Calculated properties

Within ensemble Monte Carlo (on r2SCAN's valleys corrected by HSE06, with an input set by hand), tetragonal thallium gallium ditelluride in I4/mcm (bands: hse06, direction: fastest, kelvin: 300, field: 20, length: 50, screening: 0.0275) (remark: with an input chosen by hand, with couplings borrowed from higher states) is found to have an electron drift mobility in the field direction from Monte Carlo simulation of 95 cm²/Vs.